Simulation summary

TiRhGe in P-62m / DFT-r2SCAN / ε″ (interband, 0.5 eV) 43 / ε″ (interband, 0.75 eV) 34 / ε″ (interband, 1 eV) 33 / ε″ (interband, 1.25 eV) 30 / ε″ (interband, 1.5 eV) 28 / ε″ (interband, 2 eV) 22
NiPtP in P21/m / DFT-r2SCAN / ε″ (interband, 0.5 eV) 28 / ε″ (interband, 0.75 eV) 25 / ε″ (interband, 1 eV) 28 / ε″ (interband, 1.25 eV) 29 / ε″ (interband, 1.5 eV) 24 / ε″ (interband, 2 eV) 17
ScTi4Rh5 in P4/mmm / DFT-r2SCAN / ε″ (interband, 0.5 eV) 67 / ε″ (interband, 0.75 eV) 31 / ε″ (interband, 1 eV) 26 / ε″ (interband, 1.25 eV) 24 / ε″ (interband, 1.5 eV) 21 / ε″ (interband, 2 eV) 15
YScAu4Zn2 in R-3m / DFT-r2SCAN / ε″ (interband, 0.5 eV) 86 / ε″ (interband, 0.75 eV) 40 / ε″ (interband, 1 eV) 22 / ε″ (interband, 1.25 eV) 15 / ε″ (interband, 1.5 eV) 12 / ε″ (interband, 2 eV) 8.8
Ta4Rh5Ga in Pmmm / DFT-r2SCAN / ε″ (interband, 3 eV) 18 / ε″ (interband, 5 eV) 13
CaLaPd4Ge2 in P-6m2 / DFT-r2SCAN / ε″ (interband, 3 eV) 7.1 / ε″ (interband, 5 eV) 6.4
Y5Ge4 in Cmce / DFT-r2SCAN / ε″ (interband, 3 eV) 11 / ε″ (interband, 5 eV) 9.9
BaSr2Ga2Ge2 in Immm / DFT-r2SCAN / ε″ (interband, 3 eV) 12 / ε″ (interband, 5 eV) 7.7
ScAgSn in F-43m / DFT-r2SCAN / ε″ (interband, 3 eV) 15 / ε″ (interband, 5 eV) 7.8
Ca4Ga3Al in Pmm2 / DFT-r2SCAN / ε″ (interband, 3 eV) 8.4 / ε″ (interband, 5 eV) 5.6
Ba2PdCu3Sn4 in P-4m2 / DFT-r2SCAN / ε″ (interband, 0.5 eV) 58 / ε″ (interband, 0.75 eV) 36 / ε″ (interband, 1 eV) 25 / ε″ (interband, 1.25 eV) 27 / ε″ (interband, 1.5 eV) 18 / ε″ (interband, 2 eV) 9.1
Ba2CdGa7 in P-4m2 / DFT-r2SCAN / ε″ (interband, 3 eV) 18 / ε″ (interband, 5 eV) 5.2
Cu2Zn7Ga2 in C2/m / DFT-r2SCAN / ε″ (interband, 3 eV) 11 / ε″ (interband, 5 eV) 3.5
TiTa3V8 in P3m1 / DFT-r2SCAN / ε″ (interband, 3 eV) 20 / ε″ (interband, 5 eV) 15
Pd4Au3 in C2/m / DFT-r2SCAN / ε″ (interband, 0.5 eV) 72 / ε″ (interband, 0.75 eV) 48 / ε″ (interband, 1 eV) 36 / ε″ (interband, 1.25 eV) 30 / ε″ (interband, 1.5 eV) 25 / ε″ (interband, 2 eV) 18
FeNi2GaN in P4/mmm / DFT-r2SCAN / ε″ (interband, 3 eV) 15 / ε″ (interband, 5 eV) 14
SrPd2Sn2 in P2_1/m / DFT-r2SCAN / ε″ (interband, 3 eV) 4.8 / ε″ (interband, 5 eV) 6.6
Ni3Cu2Al2 in C2/m / DFT-r2SCAN / ε″ (interband, 3 eV) 8.9 / ε″ (interband, 5 eV) 10
Ag5Ga7 in C2/m / DFT-r2SCAN / ε″ (interband, 3 eV) 9.8 / ε″ (interband, 5 eV) 3.1
ZrPd4Pt3 in Immm / DFT-r2SCAN / ε″ (interband, 0.5 eV) 62 / ε″ (interband, 0.75 eV) 55 / ε″ (interband, 1 eV) 51 / ε″ (interband, 1.25 eV) 46 / ε″ (interband, 1.5 eV) 40 / ε″ (interband, 2 eV) 33
tetragonal PdBi2 / r2SCAN+rVV10 / ε″ (interband, 3 eV) 14 / ε″ (interband, 5 eV) 9.6
Y4PS3 in Cmmm / DFT-r2SCAN / ε″ (interband, 0.5 eV) 58 / ε″ (interband, 0.75 eV) 12 / ε″ (interband, 1 eV) 4.4 / ε″ (interband, 1.25 eV) 2.1 / ε″ (interband, 1.5 eV) 1.4 / ε″ (interband, 2 eV) 0.96
ordered TaW0.5Mo0.5 in Fm-3m / DFT-r2SCAN / ε″ (interband, 0.5 eV) 32 / ε″ (interband, 0.75 eV) 27 / ε″ (interband, 1 eV) 24 / ε″ (interband, 1.25 eV) 25 / ε″ (interband, 1.5 eV) 24 / ε″ (interband, 2 eV) 15
Y3Sn7 in Cmmm / DFT-r2SCAN / ε″ (interband, 3 eV) 16 / ε″ (interband, 5 eV) 7.4